First-principles data

* rutile SnO2 (space group P42/mnm), Ga on Sn's site next to In on Sn's site: PBE0 transition level above valence band (-1/-2) 1.75 eV
* AsP5 (space group Cm), Se on P's site, site 2a at 0.26 0 0.14: r2SCAN+rVV10 with HSE06 band edges transition level above valence band (+1/0) 0.19 eV, transition level below conduction band (+1/0) 0.58 eV, transition level above valence band (0/-1) 0.50 eV, transition level below conduction band (0/-1) 0.27 eV
* monoclinic Hf3 O8 Sr2 (space group C2/m), interstitial hafnium (Hf_i): HSE06 transition level above valence band (+4/+3) 4.13 eV, transition level below conduction band (+4/+3) 1.82 eV, transition level above valence band (+1/0) 5.18 eV, transition level below conduction band (+1/0) 0.77 eV, transition level above valence band (0/-1) 5.27 eV, transition level below conduction band (0/-1) 0.68 eV
* wurtzite GaN (space group P6_3mc), beryllium substituting for gallium (Be_Ga): r²SCAN transition level above valence band (0/-1) -0.09 eV [observed: GaN (wurtzite, P63mc): defect level above the valence band 0.09 eV (for Be, acceptor, Ga site)]
* ferroelectric LiTaO3 (space group R3c), Hf on Li's site: DD-RSH-CAM transition level above valence band (+3/+2) 5.81 eV, transition level below conduction band (+3/+2) 0.87 eV
* cubic Y2O3 (space group Ia-3), Ge on Y's site next to interstitial O: r²SCAN transition level above valence band (+2/+1) 0.02 eV
* wurtz-stannite AgCd2GaS4, gallium monovacancy (V_Ga): r2SCAN with HSE06 band edges (remark: further charges may be stable) transition level above valence band (+3/+2) 0.16 eV, transition level below conduction band (+3/+2) 2.06 eV, transition level above valence band (+2/+1) 0.31 eV, transition level below conduction band (+2/+1) 1.91 eV, transition level above valence band (+1/-1) 1.05 eV, transition level below conduction band (+1/-1) 1.17 eV
* monoclinic Al2 Cu3 Ga1 Se6 (space group C2), antisite gallium on the copper sublattice (Ga_Cu), site 2a at 0 0 0: HSE06 (remark: further charges may be stable) transition level above valence band (+2/0) 1.14 eV, transition level below conduction band (+2/0) 0.77 eV
* Sr3WN4 (space group Pmn21), W vacancy: HSE06 transition level above valence band (+4/+3) 0.07 eV, transition level below conduction band (+4/+3) 3.06 eV, transition level above valence band (+3/+2) 0.51 eV, transition level below conduction band (+3/+2) 2.62 eV, transition level above valence band (+2/+1) 1.18 eV, transition level below conduction band (+2/+1) 1.95 eV
* tetragonal O6 Sc2 W1 (space group P4_2/mnm), chlorine substituting for oxygen (Cl_O), site 4f at 0.29 0.29 0: r2SCAN with HSE06 band edges (remark: further charges may be stable) transition level above valence band (+1/0) 3.20 eV, transition level below conduction band (+1/0) 0.73 eV
* La2Hf2O7 glass, holes trapped by the film itself, mean over sites: r²SCAN (remark: the same calculation in HSE06 failed its lab check; a learned potential made the glass) transition level above valence band (+2/+1) 0.63 eV, transition level above valence band (+1/0) 0.14 eV, transition level above valence band (+2/0) 0.39 eV
* sulvanite-type Cu3NbS4, tungsten substituting for niobium (W_Nb): DD-RSH-CAM transition level above valence band (+1/0) 1.93 eV, transition level below conduction band (+1/0) 1.30 eV, transition level above valence band (0/-1) 2.99 eV, transition level below conduction band (0/-1) 0.24 eV
* Ba2TeSe2 (space group I4/mmm), Br on Se's site: HSE06 (remark: further charges may be stable) transition level above valence band (+1/-1) 1.31 eV, transition level below conduction band (+1/-1) 0.66 eV
* cubic AlP, beryllium substituting for aluminum (Be_Al): HSE06 transition level above valence band (0/-1) 0.14 eV, transition level below conduction band (0/-1) 2.15 eV
* tetragonal O2 Zr1 (space group P4_2/nmc), tantalum interstitial (Ta_i): HSE06 transition level above valence band (+5/+3) 3.36 eV, transition level below conduction band (+5/+3) 2.36 eV, transition level above valence band (+3/+1) 3.73 eV, transition level below conduction band (+3/+1) 1.99 eV
* monoclinic La1 Mg1 O6 Sr1 Ta1 (space group Pc), oxygen monovacancy (V_O), site 2a at 0.0 0.48 0.79: r2SCAN with HSE06 band edges transition level above valence band (-1/-2) 5.76 eV
* Rb2Li2SiO4 (space group P-1), Rb vacancy, site 2i at 0.03 0.15 0.27: DD-RSH-CAM (remark: further charges may be stable) transition level above valence band (0/-1) 2.30 eV, transition level below conduction band (0/-1) 5.93 eV
* monoclinic B6 Ca2 O11 (space group P2_1/c), silicon substituting for boron (Si_B), site 4e at 0.01 0.25 0.99: DD-RSH-CAM transition level above valence band (+1/-1) 7.05 eV, transition level below conduction band (+1/-1) 2.90 eV
* monoclinic B2 S4 Sr1 (space group P2_1/c), interstitial strontium (Sr_i): r2SCAN with HSE06 band edges (remark: further charges may be stable) transition level above valence band (+2/+1) 2.47 eV, transition level below conduction band (+2/+1) 1.36 eV, transition level above valence band (+1/0) 3.21 eV, transition level below conduction band (+1/0) 0.61 eV
* Al2HfO5 glass, fluorine interstitial (F_i), mean over sites: HSE06 (remark: this method failed its lab check; a learned potential made the glass) transition level above valence band (0/-1) 1.10 eV, transition level below conduction band (0/-1) 4.63 eV
* monoclinic La3 O3 Sb1 (space group C2/m), antisite oxygen on the antimony sublattice (O_Sb): HSE06 transition level above valence band (+1/0) 0.51 eV, transition level below conduction band (+1/0) 0.79 eV
* Sc2W3O12 (space group Pbcn), interstitial H: HSE06 transition level above valence band (+1/0) 4.49 eV, transition level below conduction band (+1/0) 1.26 eV, transition level above valence band (0/-1) 4.53 eV, transition level below conduction band (0/-1) 1.21 eV
* HfSiO4 glass, boron substituting for silicon (B_Si), mean over sites: HSE06 (remark: this method failed its lab check; a learned potential made the glass) transition level above valence band (0/-1) 1.38 eV, transition level below conduction band (0/-1) 4.56 eV
* CuGa2AsSe2 (space group I-4m2), Se on As's site: r2SCAN with HSE06 band edges transition level above valence band (+1/0) 0.88 eV, transition level below conduction band (+1/0) 0.01 eV